First-principles data

Crystal, Space group, Method, Lowest q = 0 optical phonon frequency ν_opt (minus sign if imaginary) [1/cm]
Ba₄Mg, "I4/m, tetragonal", r²SCAN, 42.75